DFT results

r2SCAN+rVV10 run on C3H5N2O4PZn (P21/c, no. 14) finished: distance to the convex hull = 124 meV atom⁻¹, cohesive energy = 4.73 eV atom⁻¹, crystal density = 2.30 g cm⁻³
r²SCAN run on Mg6Cu16Si7-type Hf6Ni16Ge7 finished: root-mean-square displacement of Hf along one axis at 298 K = 0.064 Å, root-mean-square displacement of Ni along one axis at 298 K = 0.070 Å, root-mean-square displacement of Ge along one axis at 298 K = 0.065 Å
r²SCAN run on ZnGaAlSe4 (I-4) (remark: signs depend on the cell's orientation) finished: e14 coefficient = 0.08 C m⁻², e15 coefficient = 0.01 C m⁻², e31 coefficient = -0.01 C m⁻², e36 coefficient = 0.08 C m⁻²
HSE06 run on Pb7Sn2 (P-31m) finished: calculated E_gap = 0.0 eV